{"formula": "inverse Heusler Fe2NiAl", "xc": "DFT (PBEsol)", "magnetic moment [μB per formula unit]": 4.64}
{"formula": "Co4 Cu1 Ga2 Ni1", "sg": "R-3m", "xc": "DFT (PBEsol)", "remark": "another spin order may be lower", "magnetic moment [μB per formula unit]": 3.36}
{"formula": "Co4 Fe1", "sg": "I4/m", "xc": "r2SCAN-L", "magnetic moment [μB per formula unit]": 9.66}
{"formula": "Co1 Hf1 Ni1 Si2", "sg": "I-4m2", "xc": "vdW-DF-C09", "magnetic moment [μB per formula unit]": 0.00}
{"formula": "kesterite Ag2CdSnSe4", "xc": "r2SCAN+rVV10", "magnetic moment [μB per formula unit]": 0.00}
{"formula": "Zr3Ag4Zn2", "sg": "Cccm", "xc": "DFT (r2SCAN)", "magnetic moment [μB per formula unit]": 0.00}
{"formula": "EuAuHg2In3", "sg": "Pmmn", "xc": "PBE+U", "remark": "another spin order may be lower", "magnetic moment [μB per formula unit]": 7.13}
{"formula": "Co4 Ge6 Mn1", "sg": "I-42m", "xc": "DFT (r2SCAN)", "magnetic moment [μB per formula unit]": 4.98}